First-principles data

We ran r²SCAN+rVV10 on the 151Eu Mössbauer spectrum of monoclinic CsEu2I5 in No. 14 and found that its mean isomer shift against EuF3 is -14.3 mm/s.